DFT-r2SCAN run on Gd3In5O12 (Ia-3d) finished: density ρ = 7.33 g cm⁻³, ΔE vs. competing phases = 82 meV/atom, cohesive energy Ec = 5.38 eV per atom
r2SCAN+rVV10 run on As₂Ir₂Sr (P3₂21) finished: density ρ = 10.09 g cm⁻³, ΔE vs. competing phases = -9 meV/atom, cohesive energy Ec = 5.36 eV per atom
DFT-r2SCAN run on 9R-ZnS (R3m) finished: density ρ = 4.132 g cm⁻³, nearest-neighbor distance averaged over all atoms = 2.333 angstrom, lattice constant a = 3.808 angstrom, c lattice constant = 28.07 angstrom, mean distance d_avg of the 4 nearest atoms from the S site = 2.334 angstrom [experiment: density 4.13 g/cm³ (matraite (3R), calculated from cell for pure ZnS, X-ray), a = 3.82, c = 28.08 Å (9R, hexagonal axes)]
DFT-r2SCAN run on HfMoB4 (Immm) finished: density ρ = 9.493 g cm⁻³, nearest-neighbor distance averaged over all atoms = 1.995 angstrom, lattice constant a = 3.102 angstrom, unit-cell edge length b = 5.329 angstrom, c lattice constant = 6.724 angstrom, mean distance d_avg of the 12 nearest atoms from the Mo site = 2.451 angstrom
DFT-r2SCAN run on Ag₃GaIn₄La₂ (P4̄m2) finished: density ρ = 7.73 g cm⁻³
DFT-r2SCAN run on MoO₇Si₂ (C2) finished: density ρ = 2.80 g cm⁻³, ΔE vs. competing phases = 59 meV/atom, cohesive energy Ec = 6.07 eV per atom
DFT-r2SCAN run on Sc3SeS2 (P-3m1), no spin finished: density ρ = 4.15 g cm⁻³, electronic density of states at the Fermi level N(EF) = 0.525 per eV per atom
DFT-r2SCAN run on F₆GeTi (R3) finished: density ρ = 3.09 g cm⁻³, ΔE vs. competing phases = 10 meV/atom, cohesive energy Ec = 4.78 eV per atom
DFT-r2SCAN run on Ca₂Ge₃Pt₄V (P4̄m2) finished: density ρ = 10.2 g cm⁻³
DFT-r2SCAN run on GaLiY₃ (Cmcm) finished: density ρ = 4.43 g cm⁻³, ΔE vs. competing phases = 40 meV/atom, cohesive energy Ec = 3.64 eV per atom, electronic density of states at the Fermi level N(EF) = 0.72 per eV per atom
r2SCAN+rVV10 run on Heusler AlNi₂Sc finished: density ρ = 5.85 g cm⁻³, ΔE vs. competing phases = -5 meV/atom, cohesive energy Ec = 5.06 eV per atom, electronic density of states at the Fermi level N(EF) = 0.54 per eV per atom
DFT-r2SCAN run on Ni₂Pt₃Ru (Amm2) finished: density ρ = 16.23 g cm⁻³, nearest-neighbor distance averaged over all atoms = 2.577 angstrom, lattice constant a = 4.385 angstrom, unit-cell edge length b = 2.717 angstrom, c lattice constant = 13.81 angstrom, avg. distance from Ni to its 12 NNs = 2.651 angstrom
DFT-r2SCAN run on BTa₄Zn (P4/mcc) finished: density ρ = 14.72 g cm⁻³, ΔE vs. competing phases = 10 meV/atom, cohesive energy Ec = 6.93 eV per atom, electronic density of states at the Fermi level N(EF) = 0.49 per eV per atom
r2SCAN+U run on Ag5CoF8 (I-4) finished: density ρ = 6.82 g cm⁻³
DFT-r2SCAN run on NNbTi (P4/nmm) finished: density ρ = 6.590 g cm⁻³, nearest-neighbor distance averaged over all atoms = 2.058 angstrom, lattice constant a = 3.130 angstrom, c lattice constant = 7.964 angstrom, mean radius of the first coordination shell around the titanium site = 1.998 angstrom
r2SCAN+U run on ReO3-type O₃U finished: density ρ = 6.68 g cm⁻³, ΔE vs. competing phases = 19 meV/atom [experiment: density 6.69 g/cm³ (δ, cubic)]
r2SCAN+rVV10 run on BiNaTe₂ (R3̄m) finished: density ρ = 6.27 g cm⁻³, ΔE vs. competing phases = -62 meV/atom, cohesive energy Ec = 2.82 eV per atom
r2SCAN+rVV10 run on CuHfTaTe₅ (P2₁/m) finished: density ρ = 7.86 g cm⁻³, ΔE vs. competing phases = 24 meV/atom, cohesive energy Ec = 4.51 eV per atom, electronic density of states at the Fermi level N(EF) = 0.17 per eV per atom
DFT-r2SCAN run on BiLa₂Te₂Y (C2) finished: density ρ = 6.869 g cm⁻³, nearest-neighbor distance averaged over all atoms = 3.185 angstrom, avg. distance from Y to its 6 NNs = 3.168 angstrom, avg. distance from La to its 6 NNs = 3.252 angstrom
DFT-r2SCAN run on Ge₂Na₂OTi₂ (I4/mmm) finished: density ρ = 3.91 g cm⁻³, ΔE vs. competing phases = 89 meV/atom, cohesive energy Ec = 4.19 eV per atom, electronic density of states at the Fermi level N(EF) = 0.49 per eV per atom
r2SCAN+rVV10 run on 1T-CoTe₂ finished: density ρ = 7.74 g cm⁻³, ΔE vs. competing phases = 21 meV/atom, cohesive energy Ec = 3.50 eV per atom, electronic density of states at the Fermi level N(EF) = 0.45 per eV per atom [experiment: CoTe2 (marcasite, Pnnm): density 8 g/cm³ (from X-ray cell), cohesive energy 3.1 eV per atom (atomization enthalpy at 298 K, emf cell)]
DFT-r2SCAN run on Rb4Re2O9 (C2) finished: density ρ = 4.99 g cm⁻³, ΔE vs. competing phases = 11 meV/atom, cohesive energy Ec = 4.90 eV per atom
DFT-r2SCAN run on Gd₂Ir₃Si (R3̄m) finished: density ρ = 14.50 g cm⁻³, ΔE vs. competing phases = 25 meV/atom, cohesive energy Ec = 6.64 eV per atom, electronic density of states at the Fermi level N(EF) = 0.52 per eV per atom
r2SCAN+rVV10 run on In4As3Te (I-42m) finished: density ρ = 5.43 g cm⁻³, ΔE vs. competing phases = 109 meV/atom, cohesive energy Ec = 3.06 eV per atom, electronic density of states at the Fermi level N(EF) = 0.30 per eV per atom
r2SCAN+rVV10 run on BaO₄Se (Pnma) finished: density ρ = 5.02 g cm⁻³, ΔE vs. competing phases = -155 meV/atom, cohesive energy Ec = 4.65 eV per atom
r2SCAN+rVV10 run on BiInSe (Pnma) finished: density ρ = 7.27 g cm⁻³, ΔE vs. competing phases = -17 meV/atom, cohesive energy Ec = 3.08 eV per atom
DFT-r2SCAN run on CoPd5HfGe4 (Amm2) finished: density ρ = 10.40 g cm⁻³, nearest-neighbor distance averaged over all atoms = 2.453 angstrom, lattice constant a = 3.716 angstrom, unit-cell edge length b = 7.338 angstrom, c lattice constant = 12.41 angstrom, avg. distance from Co to its 11 NNs = 2.721 angstrom
DFT-r2SCAN run on N₁₁ScTi₈ (P1̄) finished: density ρ = 4.59 g cm⁻³, ΔE vs. competing phases = 78 meV/atom, cohesive energy Ec = 6.43 eV per atom, electronic density of states at the Fermi level N(EF) = 0.23 per eV per atom
r2SCAN+rVV10 run on Ge₀.₃₇Te₀.₂₉Se₀.₂As₀.₁₄ glass (remark: a learned potential made the glass) finished: density ρ = 5.071 g cm⁻³, Young's modulus (Y) = 26.341 GPa, mean coordination number = 2.863, avg. bond length = 2.551 angstrom, formation energy per atom (E_form) = -0.011 eV per atom
optB86b-vdW run on Sb₂Se₂Te (R3̄m) finished: density ρ = 6.09 g cm⁻³, ΔE vs. competing phases = 36 meV/atom
DFT-r2SCAN run on non-crystalline W₀.₅₇Si₀.₃₁Nb₀.₁₂ (remark: a learned potential made the glass) finished: density ρ = 13.4 g cm⁻³
r2SCAN+rVV10 run on Ta₀.₃₁Te₀.₆₉O₂.₁₆ glass (remark: a learned potential made the glass) finished: density ρ = 6.16 g cm⁻³